Calculated properties

C8H9BrN2O (P21) was studied in r²SCAN+rVV10, where its VB1–VB2 splitting equals 0.00 eV.

BaPr2ZnO5 (I4/mcm, no. 140) was studied in DFT-r2SCAN, where its position of the strongest infrared absorption band equals 180 cm^-1, its absolute infrared intensity of the most intense band equals 1624 km/mol, its total integrated IR intensity equals 7060 km/mol and its maximum polar-mode LO frequency ω_LO equals 650 cm^-1.

Pd6Ag2BAs (R-3, no. 148) was studied in DFT-r2SCAN, where its electric field gradient V_zz at Ag equals -2.65 ×10²¹ V/m², its electric field gradient asymmetry η at the silver nucleus equals 0.02, its electric field gradient V_zz at B equals -0.09 ×10²¹ V/m², its electric field gradient asymmetry η at the boron nucleus equals 0.00, its modulus of the boron nuclear quadrupole coupling e²Qq/h equals 0.087 MHz and its highest-frequency B NQR line equals 0.043 MHz.

PbHoCuSe3 (Pnma, no. 62) was studied in DFT-r2SCAN, where its V/N equals 24.1 A^3/atom.

Bi3TiO7 (C2221, no. 20) was studied in DFT-r2SCAN, where its ρ × λ (worst axis) equals 56.2 ×10⁻¹⁶ Ω m² and its current spin polarization equals -17 %.

Within DFT-PBEsol, Na2K2SSe (P4mm) is found to have a calculated lowest direct bandgap of 1.689 eV.

beta-ZrSi (Cmcm) was studied in r²SCAN with spin–orbit coupling (remark: The undoped crystal's own electrons and holes change the coefficient by 10 μV/K or more up to 10²¹ per cm³ at 300 K, up to 10²¹ at 600 K and up to 10²¹ at 900 K, and the second set's often at heavier doping and lower temperature too. Those values, of which some even have their sign reversed, hang on the overlap, and on giving electrons and holes the same relaxation time. HSE06 gives these bands no gap), where its σ_a/τ (undoped, 300 K) equals 230 ×10¹⁸ per Ω m s, its σ_a/τ (undoped, 600 K) equals 230 ×10¹⁸ per Ω m s, its σ_a/τ (undoped, 900 K) equals 230 ×10¹⁸ per Ω m s, its undoped electrical conductivity over relaxation time along the b axis at 300 K equals 260 ×10¹⁸ per Ω m s, its undoped electrical conductivity over relaxation time along the b axis at 600 K equals 260 ×10¹⁸ per Ω m s and its undoped electrical conductivity over relaxation time along the b axis at 900 K equals 260 ×10¹⁸ per Ω m s.

CuPN2 (I-42d) was studied in r²SCAN+rVV10, where its bulk elastic modulus equals 227 GPa.

Ca3PN (Pnma, no. 62) was studied in r²SCAN shifted to the HSE06 gap, where its long-wavelength refractive index equals 2.52, its optical dielectric constant equals 6.34, its index of refraction at 589 nm equals 2.81, its long-wavelength refractive-index anisotropy equals 0.025, its optical birefringence at 589 nm equals 0.062 and its photon energy at which the direct absorption coefficient reaches 1 μm⁻¹ equals 2.23 eV.

Within r²SCAN+rVV10, Tl2AuSn3S8 (R3m) is found to have a local magnetic moment on Au of 0.15 μB.

V4Au2CN (P-3m1) was studied in PET-OMAD-S (machine-learned potential), where its lowest optical phonon frequency at Γ (imaginary shown as negative) equals 59.15 cm^-1.

Within DFT-r2SCAN, SnNb3(PO4)6 (R3, no. 146) is found to have an absolute difference between majority- and minority-spin VBM energies of 3.59 eV and an E_CBM(opposite spin) − E_CBM of 0.12 eV.

Within r²SCAN with HSE06 band edges, Co on Y's site in Y4Al2O9 (P21/c) (site 4e at 0.28 0.09 0.81) is found to have an emission linewidth at 300 K for electron capture by the 0 charge state of 0.73 eV.

Within HSE06+D3(BJ), Te4As3PS2 (Cm, no. 8) is found to have a calculated E_g of 0.75 eV.

Within DFT-r2SCAN, Ba3Al2 (Cmmm, no. 65) (remark: metallic, and in good metals electrons carry most of the heat) is found to have a ratio of bulk to shear moduli (K/G) of 1.74, a longitudinal sound velocity of 3.00 km/s, a transverse elastic wave velocity v_t of 1.71 km/s, an average acoustic velocity of 1.90 km/s, a Debye temperature θ_D of 161 K and a minimum lattice contribution to the thermal conductivity of 0.29 W/m·K.

TiTaC2 (P4/mmm, no. 123) was studied in DFT-r2SCAN, where its nearest-neighbour bond length d(Ta–C) equals 2.20 Å and its nearest-neighbour bond length d(Ti–C) equals 2.20 Å.